DFT results

* CuAu-ordered Ga0.5Al0.5As (P-4m2, #115): DFT (PBEsol) energy relative to the R3m structure 1.54 meV/atom